r²SCAN with spin–orbit coupling gives n-type conduction in ordered Ba0.5Sr0.5HfO3 (space group I-42m) a Seebeck coefficient at 900 K (doping 1e+18 per cm³) of -669 μV/K, a Seebeck coefficient at 900 K (doping 1e+19 per cm³) of -471 μV/K, a Seebeck coefficient at 900 K (doping 1e+20 per cm³) of -280 μV/K and a Seebeck coefficient at 900 K (doping 1e+21 per cm³) of -127 μV/K.